[r2SCAN meta-GGA] monoclinic zirconia (P21/c), defect pair of a tantalum-for-zirconium substitution and a carbon-for-oxygen substitution: metastable ε(0/-) − E_v = 1.91 eV